r2SCAN shifted to the HSE06 gap run on Zr₂N₂Te [Immm] finished: calculated onset above band gap = 0.81 eV, onset of direct absorption at 10 per μm = 2.90 eV, direct absorption at 589 nm = 1.1 per μm, efficiency of an ideal solar cell 0.5 μm thick by direct absorption = 16.7 %
r2SCAN+U shifted to the HSE06 gap run on NaUI4Br2 [C2] finished: calculated onset above band gap = 0.06 eV, onset of direct absorption at 10 per μm = 2.13 eV, direct absorption at 589 nm = 7.2 per μm, efficiency of an ideal solar cell 0.5 μm thick by direct absorption = 21.7 %
r2SCAN+U shifted to the HSE06 gap run on CaLa₉Cr₅Ti₅O₃₀ [P1] finished: calculated onset above band gap = 0.13 eV, onset of direct absorption at 10 per μm = 1.94 eV, direct absorption at 589 nm = 7.3 per μm, efficiency of an ideal solar cell 0.5 μm thick by direct absorption = 25.2 %
r2SCAN+rVV10 shifted to the HSE06 gap run on K3Sc2UTe6 [C2/m] finished: calculated onset above band gap = 0.03 eV, onset of direct absorption at 10 per μm = 1.49 eV, direct absorption at 589 nm = 2.2 per μm, efficiency of an ideal solar cell 0.5 μm thick by direct absorption = 27.3 %
r2SCAN shifted to the HSE06 gap run on LiPdIrF6 [P-31c] finished: calculated onset above band gap = 0.03 eV, onset of direct absorption at 10 per μm = 2.54 eV, direct absorption at 589 nm = 0.00 per μm
r2SCAN+U shifted to the HSE06 gap run on HoCrO₄ [I4₁22] (remark: 4f levels left out) finished: calculated onset above band gap = 0.36 eV, onset of direct absorption at 10 per μm = 2.35 eV, direct absorption at 589 nm = 0.00 per μm, efficiency of an ideal solar cell 0.5 μm thick by direct absorption = 9.2 %
r2SCAN shifted to the HSE06 gap run on Ag₃RhF₆ [Fmmm] finished: calculated onset above band gap = 0.71 eV, onset of direct absorption at 10 per μm = 4.06 eV, direct absorption at 589 nm = 0.00 per μm, efficiency of an ideal solar cell 0.5 μm thick by direct absorption = 3.1 %
r2SCAN shifted to the HSE06 gap + SOC run on Ba₂Bi₂O₂S₃ [C2/m] finished: calculated onset above band gap = 0.06 eV, onset of direct absorption at 10 per μm = 2.40 eV, direct absorption at 589 nm = 4.7 per μm, efficiency of an ideal solar cell 0.5 μm thick by direct absorption = 23.9 %
r2SCAN+rVV10 shifted to the HSE06 gap run on NaCu₂VSe₄ [P4̄2m] finished: calculated onset above band gap = 0.62 eV, onset of direct absorption at 10 per μm = 2.44 eV, direct absorption at 589 nm = 0.025 per μm, efficiency of an ideal solar cell 0.5 μm thick by direct absorption = 12.1 %
r2SCAN shifted to the HSE06 gap run on Ge7Si9 [P1] finished: calculated onset above band gap = 1.30 eV, onset of direct absorption at 10 per μm = 2.71 eV, direct absorption at 589 nm = 0.42 per μm, efficiency of an ideal solar cell 0.5 μm thick by direct absorption = 8.3 %
r2SCAN+rVV10 shifted to the HSE06 gap run on NaSr2SbO [P4/mmm] finished: calculated onset above band gap = 0.08 eV, onset of direct absorption at 10 per μm = 2.44 eV, direct absorption at 589 nm = 7.4 per μm, efficiency of an ideal solar cell 0.5 μm thick by direct absorption = 28.5 %
r2SCAN shifted to the HSE06 gap run on Tm₂H₄S [R3̄m] (remark: 4f levels left out) finished: calculated onset above band gap = 0.31 eV, onset of direct absorption at 10 per μm = 3.12 eV, direct absorption at 589 nm = 4.4 per μm, efficiency of an ideal solar cell 0.5 μm thick by direct absorption = 17.0 %
r2SCAN+rVV10 shifted to the HSE06 gap run on TaSe2 [Pm] finished: calculated onset above band gap = 0.10 eV, onset of direct absorption at 10 per μm = 0.68 eV, direct absorption at 589 nm = 11 per μm, efficiency of an ideal solar cell 0.5 μm thick by direct absorption = 13.4 %
r2SCAN shifted to the HSE06 gap run on Np₂PuS₆ [Immm] finished: calculated onset above band gap = 0.31 eV, onset of direct absorption at 10 per μm = 1.86 eV, direct absorption at 589 nm = 13 per μm, efficiency of an ideal solar cell 0.5 μm thick by direct absorption = 23.2 %
r2SCAN shifted to the HSE06 gap + SOC run on BiSeBr [Pnma] finished: calculated onset above band gap = 0.27 eV, onset of direct absorption at 10 per μm = 2.29 eV, direct absorption at 589 nm = 6.1 per μm, efficiency of an ideal solar cell 0.5 μm thick by direct absorption = 23.5 %
r2SCAN shifted to the HSE06 gap run on Al₂Np₂O₅ [P4/mmm] finished: calculated onset above band gap = 0.24 eV, onset of direct absorption at 10 per μm = 2.42 eV, direct absorption at 589 nm = 4.1 per μm, efficiency of an ideal solar cell 0.5 μm thick by direct absorption = 20.8 %
r2SCAN shifted to the HSE06 gap run on MgGaAlS₄ [Imma] finished: calculated onset above band gap = 0.32 eV, onset of direct absorption at 10 per μm = 4.03 eV, direct absorption at 589 nm = 0.69 per μm, efficiency of an ideal solar cell 0.5 μm thick by direct absorption = 17.5 %
r2SCAN shifted to the HSE06 gap run on K₂UPuN₄ [P2/m] finished: calculated onset above band gap = 0.14 eV, onset of direct absorption at 10 per μm = 2.15 eV, direct absorption at 589 nm = 6.8 per μm, efficiency of an ideal solar cell 0.5 μm thick by direct absorption = 22.0 %
r2SCAN shifted to the HSE06 gap run on NaAgC₂ [P4/mmm] finished: calculated onset above band gap = 1.69 eV, onset of direct absorption at 10 per μm = 3.69 eV, direct absorption at 589 nm = 0.00 per μm, efficiency of an ideal solar cell 0.5 μm thick by direct absorption = 0.6 %
r2SCAN+rVV10 shifted to the HSE06 gap run on ZrTeS₂ [P2₁/m] finished: calculated onset above band gap = 0.50 eV, onset of direct absorption at 10 per μm = 1.59 eV, efficiency of an ideal solar cell 0.5 μm thick by direct absorption = 12.5 %
r2SCAN shifted to the HSE06 gap run on La₂Zn₂SbAsO₂ [P4mm] finished: calculated onset above band gap = 1.34 eV, onset of direct absorption at 10 per μm = 2.66 eV, direct absorption at 589 nm = 0.33 per μm, efficiency of an ideal solar cell 0.5 μm thick by direct absorption = 10.6 %
r2SCAN shifted to the HSE06 gap + SOC run on Na₃Sr₃Bi₂P [P6̄2m] finished: calculated onset above band gap = 0.28 eV, onset of direct absorption at 10 per μm = 1.82 eV, direct absorption at 589 nm = 18 per μm, efficiency of an ideal solar cell 0.5 μm thick by direct absorption = 23.9 %
r2SCAN+rVV10 shifted to the HSE06 gap run on CsK₃Ag₂P₂ [Pm] finished: calculated onset above band gap = 0.26 eV, onset of direct absorption at 10 per μm = 2.29 eV, direct absorption at 589 nm = 3.6 per μm, efficiency of an ideal solar cell 0.5 μm thick by direct absorption = 21.4 %
r2SCAN+rVV10 shifted to the HSE06 gap run on Na3RuBr7 [Cm] finished: calculated onset above band gap = 0.16 eV, onset of direct absorption at 10 per μm = 1.78 eV, direct absorption at 589 nm = 0.068 per μm, efficiency of an ideal solar cell 0.5 μm thick by direct absorption = 19.3 %